Simulation summary

We ran PET-OMAD-S (machine-learned potential) on MoOS (Cmmm) and found that its unit cell volume (12 atoms) is 167.9 Å³.
When MnNiZn₆ (I4/mmm) is calculated with r2SCAN meta-GGA, the unit cell volume (16 atoms) is 211.4 Å³.
We ran HSE06 hybrid DFT on Li2ZnGe (F-43m) and found that its unit cell volume is 229.1 Å³ and its number of formula units Z is 4.
We ran rev-vdW-DF2 on Ca3AsCl3 (Pm-3m) and found that its volume of the unit cell (Z = 1) is 186.1 Å³ and its volume per atom is 26.59 Å³.
We ran DFT-LDA on V₂CN (P4/mmm) and found that its volume of the unit cell (4 atoms) is 33.63 Å³.
We ran MACE-MPA-0 (machine-learned potential) on Fe₅Co₂ (C2/m) and found that its unit cell volume is 164.6 Å³, its number of formula units Z is 2 and its volume per atom is 11.76 Å³.
When HgCd3SSe3 (Cm) is calculated with SevenNet-0 (machine-learned potential), the unit cell volume is 467.7 Å³, the number of formula units Z is 2 and the volume per atom is 29.23 Å³.
When Cd₅(SH)S₄Cl (Pmn2₁) is calculated with HSE06+D3, the unit cell volume (24 atoms) is 541.4 Å³.
We ran r2SCAN meta-GGA on Au₆CuAl₂ (Fmmm) and found that its unit cell volume (36 atoms) is 581.7 Å³.
We ran GGA-PBEsol on VNbC₂ (R-3m) and found that its unit cell volume (hexagonal axes) is 118.8 Å³ and its number of formula units Z is 3.
When ScNpO₃ (Pnma) is calculated with r2SCAN+U, the volume of the unit cell is 260.8 Å³ and the number of formula units Z is 4.
When TiNb₂Si₃Ge₃ (C2) is calculated with GGA-PBEsol, the conventional cell volume (Z = 2) is 269.1 Å³.
When Cu₂ZnGeTe₃S (Cm) is calculated with r2SCAN+rVV10, the cell volume V is 390.7 Å³ and the number of formula units Z is 2.
When HgZnSeTe (R3m) is calculated with PBEsol+D3(BJ), the volume of the unit cell (hexagonal axes) is 681.7 Å³ and the number of formula units Z is 6.
When IrRh3P4S4 (R3) is calculated with r2SCAN meta-GGA, the volume of the unit cell (hexagonal axes, Z = 3) is 545.7 Å³ and the volume per atom is 15.16 Å³.
When CsPa₃O₈ (Cmcm) is calculated with r2SCAN+rVV10, the cell volume V (Z = 4) is 980.2 Å³ and the volume per atom is 20.42 Å³.
We ran PBE0 on NaMgAlF₆ (P321) and found that its unit-cell volume is 302.1 Å³, its number of atoms in the cell is 27 and its volume per atom is 11.19 Å³.
When In4AlGaSe3S3 (Cm) is calculated with DFT-LDA, the cell volume (Z = 2) is 551.1 Å³.
We ran r2SCANh on Zn₂Te₃O₈ (C2/c) and found that its volume of the unit cell (52 atoms) is 764.4 Å³.
When AlOCl (Pmmn) is calculated with HSE06 hybrid DFT, the cell volume V is 100.4 Å³ and the number of atoms in the cell is 6.
When fcc Au is calculated with GGA-PBE, the volume of the unit cell (4 atoms) is 71.77 Å³.
When InAl₂Se₃ (C2/m) is calculated with rVV10, the conventional cell volume (24 atoms) is 657.6 Å³.
When Sr2HfSnO6 (P4/mmm) is calculated with MACE-MPA-0 (machine-learned potential), the volume of the conventional unit cell (10 atoms) is 140.0 Å³ and the volume per atom is 14.00 Å³.
We ran r2SCAN meta-GGA on Na₄ZrMo₄O₁₆ (I4₁/a) and found that its volume of the unit cell (Z = 4) is 1419 Å³.